compound  symmetry  case  theory  remark  result  experiment
Cu4Au3Ga  Immm  -  DFT-r2SCAN  -  plasma frequency 6.35 eV; RMS Fermi velocity 9.64 ×10⁵ m/s; ρλ 12.2 ×10⁻¹⁶ Ω m²; minimum plasma frequency 5.44 eV; ωp,max 6.92 eV; resistivity–mean free path product along the best axis 10.6 ×10⁻¹⁶ Ω m²  -
Mg-Pd-Au compound Mg4PdAu2  R-3m, No. 166  (0001) facet, film 7.3 angstroms in thickness  DFT (LDA)  doubtful: it includes the strain energy of another functional's geometry  surface energy σ 0.9 J/m²  -
Cd3(SeO3)2(SeO4)  P21, No. 4  -  DFT-r2SCAN  -  bulk modulus B0 52 GPa  -
Pt-Au compound Pt5Au  C2/m, No. 12  -  DFT-r2SCAN  -  bulk resistivity times mean free path along the axis where the product is largest 8.16 ×10⁻¹⁶ Ω m²  -
Sn3Ge2Si  P3m1, No. 156  -0.75% isotropic strain within the (0001) plane  MACE-MPA-0 (machine-learned potential)  -  atomic volume 28 Å³ per atom  -
Fe-Co-Zn compound FeCo2Zn  Fm-3m, No. 225  -  SevenNet-0 (machine-learned potential)  without LO-TO splitting  ω_max(Γ) 231 1/cm  -
V2W3CN4  P3m1, No. 156  -  DFT-PBEsol  -  DOS within ~0.2 eV of EF 0.394 states/eV per atom; VRH shear modulus G 246.6 GPa; Hill-averaged Young's modulus 608.8 GPa; single-crystal elastic constant C11 713.9 GPa; single-crystal elastic constant C12 184.7 GPa; single-crystal elastic constant C13 195.2 GPa  -
cesium rubidium technetium chloride (CsRb2TcCl8)  P2/m, No. 10  -  r2SCAN+rVV10  -  n-type DOS effective mass 4.5 m_0; effective density of states at the conduction band edge at 300 K 2.4e+20 per cm³; CB1–CB2 separation within the CBM spin channel 0.86 eV; mh* 0.31 m_0; density of states effective mass of holes 4.3 m_0; VB effective density of states at 300 K 2.2e+20 per cm³  -
rock-salt LiBr  Fm-3m  -  DFT-r2SCAN  -  linear pressure coefficient of Eg 176 meV/GPa; calculated band-gap deformation potential dE_g/d ln V -4.90 eV; calculated change in the smallest direct energy gap per unit volumetric strain -4.91 eV; bulk modulus 27.9 GPa  bulk modulus = 23.8 GPa (rocksalt, 293 K)
SbTe2  P-3m1, No. 164  -  r2SCAN+rVV10  -  net magnetization 0.0 μ_B/atom  -
Fe-Co-Mn compound FeCoMn  Pnma, No. 62  -1% axial strain in the [010] direction  DFT-HSE06  -  calculated band gap 0.0 eV  -
KCuMgSe2  P2/c  -  DFT-HSE06  -  calculated band gap 3.2 eV  -
Ba-122  I4/mmm, No. 139  -  DFT-r2SCAN  -  rms vibrational amplitude of barium in the c direction at 298 K 0.114 angstrom; square root of the mean-square displacement (MSD) of Ba along an axis normal to c at 298 K 0.100 angstrom; rms vibrational amplitude of iron in the c direction at 298 K 0.095 angstrom; square root of the mean-square displacement (MSD) of Fe along an axis normal to c at 298 K 0.089 angstrom; rms vibrational amplitude of arsenic in the c direction at 298 K 0.091 angstrom; square root of the mean-square displacement (MSD) of As along an axis normal to c at 298 K 0.088 angstrom  -
ordered Ge0.125Si0.875  P-43m, No. 215  P atom occupying a Ge lattice site, at the chemical potential limit most favorable to the defect  r2SCAN with HSE06 band edges  -  E_form at the VBM (q = +1) -0.32 eV; E_form at the VBM (q = 0) 0.62 eV  -
Ga7P5As2  I-4m2, No. 119  constrained to the In7P5As2 lattice  DFT-r2SCAN  -  calculated band gap 0.0 eV  -
potassium bismuth oxide (KBiO2)  C2/c, No. 15  (11-1) facet, top layer K, then O  DFT-r2SCAN  -  surface relaxation Δz of the outer K atoms (relative to the slab center, outward positive) -0.13 angstrom  -
MnInBr3  Pnma  -  r2SCAN+U+rVV10  has imaginary modes  most imaginary phonon frequency -10 1/cm; high-frequency edge of the phonon DOS 213 1/cm; zone-center wavenumber νLO of the highest longitudinal mode 213 1/cm  -
MgZnSi2P4  I-4, No. 82  electrons  r2SCAN + spin-orbit coupling  -  Seebeck coefficient S at T = 300 K and doping concentration 1e+18 cm⁻³ -362 μV K⁻¹; Seebeck coefficient S at T = 300 K and doping concentration 1e+19 cm⁻³ -177 μV K⁻¹; Seebeck coefficient S at T = 300 K and doping concentration 1e+20 cm⁻³ -69 μV K⁻¹; Seebeck coefficient S at T = 300 K and doping concentration 1e+21 cm⁻³ -33 μV K⁻¹  -
barium tritelluride  P-421m, No. 113  F atom occupying a Te lattice site, 4e site (0.2, 0.7, 0.5)  r2SCAN+rVV10 with HSE06 band edges  -  ε(+/0) − Ev 0.52 eV; Ec − ε(+/0) 0.98 eV; ε(0/-) − Ev 0.55 eV; Ec − ε(0/-) 0.94 eV  -
beryllium zinc selenide (Be2Zn3Se5)  R3m, No. 160  (11-20) facet, film 3.8 angstroms in thickness  DFT-HSE06  -  conduction band minimum below the vacuum level 2.8 eV  -
barium molybdenum nitride (Ba2MoN3)  Cmce, No. 64  -  DFT-r2SCAN  -  molybdenum electric field gradient (Vzz) -7.04 ×10²¹ V/m²; asymmetry parameter of the electric field gradient at Mo 0.42; size of the Mo NMR quadrupolar coupling CQ 3.74 MHz; highest nuclear quadrupole resonance frequency of molybdenum 1.09 MHz  -
CuAsO4  C2/m, No. 12  F atom occupying an O lattice site, Wyckoff 4i, at 0.15 0 0.59 in direct coordinates  r2SCAN+rVV10 with HSE06 band edges  further charges may be stable  no. of unpaired electrons for defect charge +1 0.00; no. of unpaired electrons for defect charge 0 1  -
Ag2BeGeS4  I-4, No. 82  -  DFT-r2SCAN  signs depend on the cell's orientation  electronic contribution to the Pockels coefficient r41 -2.06 pm/V; electronic contribution to the Pockels coefficient r63 -1.94 pm/V; electronic contribution to the Pockels coefficient r13 -1.75 pm/V; electronic contribution to the Pockels coefficient r51 -1.85 pm/V  -
InGaBi2  I-42d  +2.4% biaxial strain in the (001) plane  DFT-PBEsol  -  atomic volume 35 Å³ per atom  -
calcium manganese fluoride (CaMn2F10)  C2, No. 5  -  r2SCAN+U  -  linear pressure coefficient of Eg 50.9 meV/GPa; calculated band-gap deformation potential dE_g/d ln V -1.29 eV; calculated change in the smallest direct energy gap per unit volumetric strain -1.20 eV; logarithmic volume derivative of the magnetic moment 0.03; bulk modulus 25.3 GPa  -
CaMn2AsN  Cmcm  -  DFT-r2SCAN  -  hull distance 5 meV per atom; energy of cohesion 4.11 eV per atom; ρ_calc 4.98 g/cm^3  -
rubidium mercury tin bromide (Rb2HgSnBr6)  R-3, No. 148  -  r2SCAN+rVV10  -  ⟨q_Bader⟩(Rb) 0.88 e; ⟨q_Bader⟩(Hg) 0.74 e; ⟨q_Bader⟩(Sn) 1.22 e; ⟨q_Bader⟩(Br) -0.62 e  -
tetragonal barium titanium oxide  -  Ta atom occupying a Ti lattice site  DFT-HSE06  further charges may be stable; By its imaginary polar vibration the perfect crystal would distort at 0 K, and these numbers are for the undistorted form  ε(+/0) − Ev 3.35 eV; Ec − ε(+/0) 0.00 eV  -
2H-tin(IV) sulfide  -  native S interstitial  DFT-HSE06  further charges may be stable  ε(4+/2+) − Ev 0.41 eV; Ec − ε(4+/2+) 1.99 eV; ε(2+/0) − Ev 0.99 eV; Ec − ε(2+/0) 1.41 eV  -
(H3O)(HF)3F  P-1  -  r2SCAN+rVV10  without LO-TO splitting  ω_max(Γ) 3293 1/cm  -
La-Pt-Au-Al compound LaPtAuAl2  P4/nmm, No. 129  -  PET-MAD-S 1.6 (machine-learned potential)  -  bulk modulus B0 98 GPa  -
In6As5Sb  P-1  -  DFT (LDA)  -  DOS within ~0.4 eV of EF 0.493 states/eV per atom  -